* Sn4Pt2Mn in R-3m: r2SCAN+SOC orbital magnetic moment of platinum with spins along c 0.009 μ_B, μ_orb of Pt (spins ∥ a) 0.013 μ_B
* Mo3Ge(110) (Pm-3n) on top of AlInP2(100) (P-4m2) [zincblende (110)]: r2SCAN+rVV10 shortest nearest-neighbour distance across the interface 2.37 angstrom, dipole potential step across the interface -0.77 eV
* α-B2O3 in P3121, temperature: 300: r²SCAN phonon thermal conductivity along the c axis at 300 K from r2SCAN Boltzmann transport calculations 4.92 W/(m·K) [experiment: B2O3 (amorphous): thermal conductivity 0.52 W/(m K) (298 K, hot-wire)]
* LaIrIn4 in Pmma: r²SCAN ε2^inter(3 eV) 16, ε2^inter(5 eV) 7.8
* AlHf3Sc2 in Cmmm: r²SCAN ε2^inter(0.5 eV) 75, ε2^inter(0.75 eV) 55, ε2^inter(1 eV) 42, ε2^inter(1.25 eV) 36, ε2^inter(1.5 eV) 34, ε2^inter(2 eV) 16
* Al4Mn5V in P4/mmm: r²SCAN magnetization 1.18 T, spin polarization at the Fermi level -22 %
* CuYCaTe3 in P21/m, p-type conduction: r2SCAN+SOC (remark: The undoped crystal's own electrons and holes change the coefficient by 10 μV/K or more up to 10¹⁸ per cm³ at 600 K and up to 10¹⁹ at 900 K, and the second set's often at heavier doping and lower temperature too. Those values, of which some even have their sign reversed, hang on the gap, and on giving electrons and holes the same relaxation time. r2SCAN usually makes a gap too narrow. HSE06 gives these bands a gap of 0.92 eV) maximum S²σ/τ at 300 K 6.8 ×10¹⁰ W/(m K² s), maximum S²σ/τ at 600 K 15 ×10¹⁰ W/(m K² s), maximum S²σ/τ at 900 K 21 ×10¹⁰ W/(m K² s)
* amorphous (Nb2O5)0.058(TeO2)0.942: r2SCAN+rVV10 (remark: a learned potential made the glass) mass density (ρ) 5.436 g cm⁻³, Young's modulus E 43.889 GPa, mean coordination of the cations 4.228, average distance between bonded atoms 1.959 angstrom, formation energy per atom -1.317 eV/atom
* Co2CuAl3 in Cmmm: mBEEF V/N 11.7 Å^3/atom
* SnBa2SbP in P21/m, CB electrons: HSE06+SOC maximum S²σ/τ at 300 K 2.9 ×10¹⁰ W/(m K² s), maximum S²σ/τ at 600 K 12 ×10¹⁰ W/(m K² s), maximum S²σ/τ at 900 K 26 ×10¹⁰ W/(m K² s)
* 4H-SiC covered by a-PrO1.29N0.14: dielectric-dependent PBE0 (remark: a learned potential made the glass; 4f levels left out) theoretical dielectric film band gap (Eg) 3.672 eV
* USrTl2F8 in Pmmm: r2SCAN+U V/N 18.1 Å^3/atom
* full-Heusler AlTaFe2 in Fm-3m, temperature: 300, bands: hse06, carriers: electrons, doping: 19: phonons at Γ and the response to a field (r2SCAN) static relative permittivity supplied to AMSET 48.8, ħω_po 41 meV
* rhombohedral lanthanum aluminium oxide, shear strain of +1.5% between the [1-100] and [11-20] directions: HSE theoretical E_gap 5.08 eV [experiment: unstrained LaAlO3 (perovskite, R-3c): band gap 5.6 eV]
* Rb3La(PO4)2 in P-3m1: r²SCAN ΔHf -2.76 eV/atom
* Y3IrAu2Zn3 in P-62m: r²SCAN Vzz(Y) 1.81 ×10²¹ V/m², yttrium electric field gradient (EFG) asymmetry parameter 0.41, Vzz(Zn) 3.83 ×10²¹ V/m², zinc electric field gradient (EFG) asymmetry parameter 0.34, Zn quadrupolar coupling magnitude 11.3 MHz, highest pure quadrupole resonance frequency of zinc 3.32 MHz
* CaBiSe2F in P4/nmm: r2SCAN+rVV10 density of states effective mass for electrons 0.95 m₀, effective DOS Nc (T = 300 K) 2.3e+19 cm^-3, ΔE to next CB 0.07 eV, mh* 0.20 m₀, m*_DOS,h 1.3 m₀, effective density of states in the valence band at 300 K 3.7e+19 cm^-3
* Hf2CoRh in P4/mmm: r²SCAN real permittivity ε′ at 633 nm 4.5, imaginary part of the dielectric constant at a wavelength of 633 nm 15
* Np3PN6 in Cmc21: HSE theoretical E_gap 1.32 eV
* AlZn2Pd5 in I4/mmm: r²SCAN lightness in the CIE L*a*b* color space 83, CIE a* -1, color parameter b* 6, CIELAB chroma C* 6
* Hf5Si3 in P63/mcm: LAK density of states within about 0.4 eV of the Fermi energy 0.466 states/eV per atom
* Ca2SrTeSe2 in Cm: GGA-PBEsol (remark: doubtful: it relaxed to a cell whose proportions differ from the given one's by over 8%) ΔHf -1.91 eV/atom
* LuCuO3 in Pbcm: r2SCAN+U calculated density 8.23 g cm⁻³, formation energy ΔEcp relative to the most competing phases 50 meV atom⁻¹
* Ca5P8 in C2/m, electrons: r2SCAN+SOC absolute Seebeck coefficient S(T = 600 K) at doping level N = 1e+18 cm⁻³ -632 uV/K, absolute Seebeck coefficient S(T = 600 K) at doping level N = 1e+19 cm⁻³ -434 uV/K, absolute Seebeck coefficient S(T = 600 K) at doping level N = 1e+20 cm⁻³ -241 uV/K, absolute Seebeck coefficient S(T = 600 K) at doping level N = 1e+21 cm⁻³ -74 uV/K